r²SCAN+U predicts that the (001) surface plane of K2Ni(H2P2O7)2·2H2O (space group P-1) (top layer O, then H, O and HO) has a surface energy γ of 0.19 J/m^2.

TASK gives the Y-Zn-In compound Y2ZnIn (space group Fm-3m) (+1% biaxial strain in the (110) plane) a density of states within about 0.2 eV of the Fermi energy of 0.557 states/eV per atom and a Fermi-surface average of vF of 4.723 10⁵ m/s.

DFT (r2SCAN) gives the Y-Sc-Au-Zn compound YScAuZn (space group F-43m) a rigidity modulus of 32.6 GPa, a Young's modulus of 87.0 GPa, a ν of 0.34, a crystal density of 7.85 g/cm^3, a bulk modulus of 88.2 GPa and a universal anisotropic index of 0.14.

DFT (r2SCAN) predicts that barium iron hydride (BaFe2H6) (space group P6/mmm) has a magnetic moment per atom of 0.00 μB per atom.

DFT (r2SCAN) predicts that the Ti-Rh-Al compound Ti4Rh5Al (space group P4/mmm) has an electric field gradient (EFG) Vzz at aluminum nuclei of -0.64 ×10²¹ V/m², an asymmetry parameter of the electric field gradient at Al of 0.00, an absolute value of the nuclear quadrupole coupling constant of aluminum of 2.28 MHz and a frequency of the uppermost Al NQR line of 0.684 MHz.

DFT (r2SCAN) predicts that ZnZrNb2O8 (space group P2) (at 600 K) has a heat-carrier mean free path (median) of 5.1 nm, a median velocity of the phonons responsible for heat conduction of 2.8 km s⁻¹ and a median lifetime of heat-carrying phonons of 1.7 ps.

DFT (r2SCAN) gives yttrium copper tungsten oxide (YCuW2O8) (space group P2/c) (at 300 K) a median velocity of phonons carrying heat along the worst-conducting direction of 1.3 km s⁻¹ and a median lifetime of heat-carrying phonons along the direction of lowest thermal conductivity of 3.8 ps.

r²SCAN+rVV10 gives amorphous Ge24Ga19Te57 (remark: a learned potential made the glass) a mass per unit volume of 5.358 g/cm^3, a Young's modulus of 26.345 GPa, an average coordination number of 3.057, an average nearest-neighbor bond length of 2.684 Å and an energy of formation of -0.108 eV/atom.